Simulation summary

According to r2SCAN+rVV10, R-3m MgAl2Se4(0001) on I41/a SrWO4(101) has a work of separation of 0.26 J/m², a shortest distance across of 3.20 Å and an interface dipole of 0.14 eV. At the DFT-r2SCAN level, ThV2O6(SeO3) (space group Pbcm) shows an elastic constant (C11) of 185 GPa, an elastic constant (C12) of 76.3 GPa, an elastic constant (C13) of 79.4 GPa, an elastic constant (C22) of 158 GPa, an elastic constant (C23) of 55.3 GPa and an elastic constant (C33) of 217 GPa. At the r2SCAN+rVV10 level, C17H20O2 (space group P-1) shows a mean Bader basin volume (C) of 8.9 Å³, a mean Bader basin volume (H) of 6.4 Å³ and a mean Bader basin volume (O) of 15.6 Å³. According to DFT-r2SCAN, orthorhombic NbPt<sub>6</sub>Cu<sub>5</sub> (space group Cmmm, No. 65) has an electrons per atom (filled shells, Nb 4d) of 4.1, a band centre from the Fermi level (filled shells, Nb 4d) of -4.00 eV, an electrons per atom (filled shells, Pt 5d) of 9.0, a band centre from the Fermi level (filled shells, Pt 5d) of -3.57 eV, an electrons per atom (filled shells, Cu 3d) of 9.7 and a band centre from the Fermi level (filled shells, Cu 3d) of -2.59 eV.